Computed values

| compound | symmetry | system | theory | remark | ΔE_sub [eV] |
|---|---|---|---|---|---|
| F6K3Zn | I4/m, no. 87 | substitutional Ba impurity at the K site (Ba_K) (8-fold site), 1 in 9 | PET-MAD-S 1.6 (machine-learned potential) | - | -5.83 |
| PbS2Sn | P-1, no. 2 | substitutional Au impurity at the Sn site (Au_Sn), 1 in 8 | r2SCAN+SOC | doubtful: the cells may differ in a second way, such as a distortion that only some of them made, so their differences needn't come from the stated change | 0.68 |
| In3O2Ti9 | P-3m1, no. 164 | substitutional Nb impurity at the Ti site (Nb_Ti) (13-fold site), 1 in 18 | r²SCAN | - | 0.22 |
| O4SnSr2 | P42/ncm, no. 138 | substitutional S impurity at the O site (S_O) (site 1 of 3), 1 in 16 | SOGGA11 | - | 2.59 |
| beta-As2Te3 | - | substitutional P impurity at the As site (P_As), 1 in 14 | rVV10 | - | 0.43 |
| TiCu6Al6 | C2/m | Pb substituting for Al (site 2 of 3), 1 in 12 | mBEEF | doubtful: it includes the strain energy of another functional's geometry | 1.89 |
| Ag7Au3In2 | P2/m, no. 10 | substitutional Zn impurity at the In site (Zn_In), 1 in 4 | SevenNet-0 (machine-learned potential) | - | 0.26 |
| AgBr6Fr2Lu | I4/mmm, no. 139 | substitutional I impurity at the Br site (I_Br), 1 in 18 | PET-MAD-S 1.6 (machine-learned potential) | - | 0.64 |
| MgAg2SnS4 | P-42m | Pb substituting for Ag, 1 in 8 | HSE06 | doubtful: it includes the strain energy of another functional's geometry | 1.14 |
| Fe5Ga | C2/m, no. 12 | substitutional In impurity at the Ga site (In_Ga), 1 in 4 | MACE-MPA-0 (machine-learned potential) | - | 1.42 |
| S4V5 | I4/m, no. 87 | substitutional C impurity at the S site (C_S), 1 in 12 | PBEsol | - | 2.36 |
| AlNb2Sc | P4/mmm, no. 123 | substitutional Ti impurity at the Sc site (Ti_Sc), 1 in 8 | r2SCAN+D3(BJ) | - | -0.26 |
| ThSi2-type YSi2 | I41/amd | Ge substituting for Si, 1 in 20 | r²SCAN | - | 0.11 |
| rock-salt CaO | - | substitutional Sc impurity at the Ca site (Sc_Ca), 1 in 16 | HSE06 | doubtful: it includes the strain energy of another functional's geometry | 0.76 |
| La8PtAs3Te4 | R-3m | Br substituting for Te (site 1 of 2), 1 in 8 | BEEF-vdW | doubtful: it includes the strain energy of another functional's geometry | 0.09 |
| AlNi2O4 | I41/amd, no. 141 | substitutional Zn impurity at the Al site (Zn_Al), 1 in 4 | mBEEF | doubtful: it includes the strain energy of another functional's geometry | 4.39 |